Calculated properties

Calculations on Pt3IrZr2Si4 [P-4m2] with DFT (r2SCAN) yield a cell volume V of 160.0 Å³ and a number of formula units Z of 1.